Calculated properties

r2SCAN meta-GGA run on HoNiSb [F-43m] finished: electron–LO-phonon coupling constant αe = 0.211, polaron binding energy for electrons = 5.0 meV, valence-band Fröhlich constant = 0.127, h⁺ polaron binding energy = 3.0 meV, polaron effective mass mp* (holes) = 0.33 m0, mean polar LO phonon energy = 24 meV
HSE06 + spin-orbit coupling run on Hg2P2O7·2H2O [No. 2], mobile holes (h⁺) (remark: The holes are so heavy that they may hop rather than move in bands, which the calculation assumes) finished: thermopower S with 1e+18 carriers/cm³ at 600 K = 770 μV/K, thermopower S with 1e+19 carriers/cm³ at 600 K = 571 μV/K, thermopower S with 1e+20 carriers/cm³ at 600 K = 372 μV/K, thermopower S with 1e+21 carriers/cm³ at 600 K = 167 μV/K
r²SCAN+rVV10 run on cesium tungsten sulfide (Cs2WS4) [No. 62], (101) facet, terminated by 2 S, with Cs beneath finished: surface relaxation Δz of the outer S atoms (relative to the slab center, outward positive) = -0.06 angstrom
HISS run on Cd5Hg3Se6Te2 [No. 160], uniaxially strained by -0.75% along [1-100] finished: theoretical band gap Eg = 0.50 eV
r2SCAN meta-GGA run on YAlS3 [Pnma], at 300 K finished: frequency below which phonons contribute 50% of κL in 100 nm grains = 73 1/cm, frequency below which phonons contribute 90% of κL in 100 nm grains = 279 1/cm
TM run on rubidium silver telluride (RbAg3Te2) [No. 12], (110) facet, t_film = 4.3 Å finished: valence band maximum below the vacuum level = 4.36 eV
r²SCAN+rVV10 run on TlCe2O2 [I4/mmm] finished: theoretical band gap Eg = 0.00 eV
r²SCAN + spin-orbit coupling run on gallium telluride (Ga2Te3) [No. 44] (remark: The undoped crystal's own electrons and holes change the coefficient by 10 μV/K or more up to 10¹⁸ per cm³ at 600 K and up to 10¹⁹ at 900 K, and the second set's often at heavier doping and lower temperature too. Those values, of which some even have their sign reversed, hang on the gap, and on giving electrons and holes the same relaxation time. r2SCAN usually makes a gap too narrow. HSE06 gives these bands a gap of 0.92 eV) finished: intrinsic Seebeck coefficient at room temperature = -288 μV/K, intrinsic Seebeck coefficient at 600 K = -179 μV/K, intrinsic Seebeck coefficient at 900 K = -148 μV/K
r2SCAN meta-GGA run on scandium iridium silicide (Sc2Ir3Si) [No. 166] finished: n(Sc 3d) per atom summed over filled states = 1.8, DOS-weighted average of E − EF over occupied Sc 3d states = -2.58 eV, n(Ir 5d) per atom summed over filled states = 8.1, DOS-weighted average of E − EF over occupied Ir 5d states = -3.23 eV, n(Si 3p) per atom summed over filled states = 2.8, DOS-weighted average of E − EF over occupied Si 3p states = -4.83 eV
r2SCAN meta-GGA run on ZnMoO4 [P-1] finished: depth of the electron polaron state below the conduction band minimum = 1.68 eV, self-trapping energy EST for electrons = 0.68 eV
r2SCAN meta-GGA run on B2 RhSc (remark: without LO-TO splitting) finished: top zone-centre optical mode = 195 1/cm
WC run on AgO4S [No. 2], -3% biaxial strain parallel to (010) finished: average volume per atom = 13.1 Å³ per atom
r2SCAN meta-GGA run on intermetallic Ba2MgGa3Al4 [No. 115] finished: mean Bader charge on barium atoms = 1.15 e, mean Bader charge on magnesium atoms = 1.38 e, mean Bader charge on gallium atoms = -1.41 e, mean Bader charge on aluminum atoms = 0.14 e
r2SCAN meta-GGA run on LiZrSe2 [P-3m1] finished: visible light transmittance of a 10 nm film = 55 %, spectral extent of optical hyperbolicity = 0.89 eV, interband ε2 averaged over 800–2500 nm = 1.1
r²SCAN+rVV10 shifted to the HSE06 gap run on Ba5OP2Se [No. 36] finished: n (E ∥ a, λ = 589 nm) = 2.88, index of refraction along b at a wavelength of 589 nm = 3.06, refractive index n in the crystallographic c direction at λ = 589 nm = 2.95
HSE06 hybrid DFT run on potassium sodium aluminum antimonide (K2NaAlSb2) [No. 72] finished: theoretical band gap Eg = 1.64 eV